{"compound": "Sn4SbSeS2", "space_group": "P2/m", "method": "r²SCAN+rVV10", "interband ε2 (3 eV)": 19, "interband ε2 (5 eV)": 4.9}
{"compound": "Fe3Co", "space_group": "Imma", "method": "r2SCAN meta-GGA", "interband ε2 (0.5 eV)": 39, "interband ε2 (0.75 eV)": 28, "interband ε2 (1 eV)": 25, "interband ε2 (1.25 eV)": 22, "interband ε2 (1.5 eV)": 20, "interband ε2 (2 eV)": 18}
{"compound": "Cu6AuAl", "space_group": "P-6m2", "method": "r2SCAN meta-GGA", "interband ε2 (3 eV)": 6.7, "interband ε2 (5 eV)": 5.9}
{"compound": "TiNi6Ga", "space_group": "P4/mmm", "method": "r2SCAN meta-GGA", "interband ε2 (3 eV)": 15, "interband ε2 (5 eV)": 7.2}
{"compound": "MgSnN", "space_group": "C2/m", "method": "r²SCAN+rVV10", "interband ε2 (3 eV)": 4.0, "interband ε2 (5 eV)": 6.5}
{"compound": "Ca2Sb", "space_group": "P4/nmm", "method": "r²SCAN+rVV10", "interband ε2 (3 eV)": 14, "interband ε2 (5 eV)": 5.3}
{"compound": "Ti2Nb2Mo3", "space_group": "C2/m", "method": "r2SCAN meta-GGA", "interband ε2 (0.5 eV)": 114, "interband ε2 (0.75 eV)": 77, "interband ε2 (1 eV)": 55, "interband ε2 (1.25 eV)": 40, "interband ε2 (1.5 eV)": 36, "interband ε2 (2 eV)": 27}
{"compound": "Zr3C2O", "space_group": "C2/m", "method": "r2SCAN meta-GGA", "interband ε2 (0.5 eV)": 35, "interband ε2 (0.75 eV)": 35, "interband ε2 (1 eV)": 25, "interband ε2 (1.25 eV)": 22, "interband ε2 (1.5 eV)": 13, "interband ε2 (2 eV)": 5.6}
{"compound": "Y2Rh3Ge", "space_group": "R-3m", "method": "r2SCAN meta-GGA", "interband ε2 (3 eV)": 12, "interband ε2 (5 eV)": 7.7}
{"compound": "Fe2Co4Zn2C", "space_group": "I4/mmm", "method": "r2SCAN meta-GGA", "interband ε2 (0.5 eV)": 50, "interband ε2 (0.75 eV)": 53, "interband ε2 (1 eV)": 42, "interband ε2 (1.25 eV)": 28, "interband ε2 (1.5 eV)": 21, "interband ε2 (2 eV)": 19}
{"compound": "Ca3Tl", "space_group": "Fm-3m", "method": "r2SCAN meta-GGA", "interband ε2 (0.5 eV)": 26, "interband ε2 (0.75 eV)": 19, "interband ε2 (1 eV)": 39, "interband ε2 (1.25 eV)": 38, "interband ε2 (1.5 eV)": 29, "interband ε2 (2 eV)": 17}
{"compound": "Au4Zn", "space_group": "I4/m", "method": "r2SCAN meta-GGA", "interband ε2 (3 eV)": 8.6, "interband ε2 (5 eV)": 4.0}
{"compound": "Sr2CaPd8Pt", "space_group": "R-3m", "method": "r2SCAN meta-GGA", "interband ε2 (0.5 eV)": 64, "interband ε2 (0.75 eV)": 38, "interband ε2 (1 eV)": 51, "interband ε2 (1.25 eV)": 37, "interband ε2 (1.5 eV)": 24, "interband ε2 (2 eV)": 18}
{"compound": "Sr2Mg3Au4Al", "space_group": "P-4m2", "method": "r2SCAN meta-GGA", "interband ε2 (0.5 eV)": 97, "interband ε2 (0.75 eV)": 57, "interband ε2 (1 eV)": 37, "interband ε2 (1.25 eV)": 26, "interband ε2 (1.5 eV)": 20, "interband ε2 (2 eV)": 12}
{"compound": "NbAuZnAl", "space_group": "Pmmm", "method": "r2SCAN meta-GGA", "interband ε2 (0.5 eV)": 25, "interband ε2 (0.75 eV)": 25, "interband ε2 (1 eV)": 19, "interband ε2 (1.25 eV)": 16, "interband ε2 (1.5 eV)": 14, "interband ε2 (2 eV)": 14}
{"compound": "Fe2NiGaN", "space_group": "P4/mmm", "method": "r2SCAN meta-GGA", "interband ε2 (3 eV)": 15, "interband ε2 (5 eV)": 11}
{"compound": "Hf3CTe", "space_group": "Cmcm", "method": "r2SCAN meta-GGA", "interband ε2 (3 eV)": 11, "interband ε2 (5 eV)": 10}
{"compound": "Ca2NiPdZn", "space_group": "Imm2", "method": "r2SCAN meta-GGA", "interband ε2 (3 eV)": 8.2, "interband ε2 (5 eV)": 3.6}
{"compound": "TiV5Mo4", "space_group": "P4/mmm", "method": "r2SCAN meta-GGA", "interband ε2 (3 eV)": 22, "interband ε2 (5 eV)": 13}
{"compound": "Mn3Rh", "space_group": "Immm", "method": "r2SCAN meta-GGA", "interband ε2 (3 eV)": 19, "interband ε2 (5 eV)": 8.0}
{"compound": "MgTi3Rh4", "space_group": "R-3m", "method": "r2SCAN meta-GGA", "interband ε2 (0.5 eV)": 49, "interband ε2 (0.75 eV)": 24, "interband ε2 (1 eV)": 22, "interband ε2 (1.25 eV)": 22, "interband ε2 (1.5 eV)": 20, "interband ε2 (2 eV)": 17}
{"compound": "Ce2RhN3", "space_group": "Immm", "method": "r2SCAN meta-GGA", "interband ε2 (0.5 eV)": 15, "interband ε2 (0.75 eV)": 31, "interband ε2 (1 eV)": 21, "interband ε2 (1.25 eV)": 16, "interband ε2 (1.5 eV)": 18, "interband ε2 (2 eV)": 14}
{"compound": "Ca2Ni4GaSi3", "space_group": "P-4m2", "method": "r2SCAN meta-GGA", "interband ε2 (0.5 eV)": 88, "interband ε2 (0.75 eV)": 49, "interband ε2 (1 eV)": 28, "interband ε2 (1.25 eV)": 20, "interband ε2 (1.5 eV)": 15, "interband ε2 (2 eV)": 11}
{"compound": "Y2Rh3IrSi4", "space_group": "P-4m2", "method": "r2SCAN meta-GGA", "interband ε2 (0.5 eV)": 39, "interband ε2 (0.75 eV)": 35, "interband ε2 (1 eV)": 34, "interband ε2 (1.25 eV)": 23, "interband ε2 (1.5 eV)": 20, "interband ε2 (2 eV)": 16}